Computed values

At the band alignment in G0W0 (on r2SCAN's bands) level, the (001) face of Na2HgF4 (I4_1/amd, tetragonal) shows a G0W0 ionization potential of the most stable surface of 8.81 eV and a surface G0W0 electron affinity of 2.99 eV. At the band alignment in G0W0 (on r2SCAN's bands) level, the (001) face of Tl2ZrTe3 (P2_1/m, monoclinic) shows a G0W0 ionization potential of the most stable surface of 4.26 eV and a surface G0W0 electron affinity of 3.79 eV. At the band alignment in G0W0 (on r2SCAN's bands) level, the (110) surface of double perovskite Ba2MgWO6 (Fm-3m) (remark: about 1.9 eV less on a face of like energy) shows a G0W0 ionization potential of the most stable surface of 7.30 eV and a surface G0W0 electron affinity of 2.51 eV.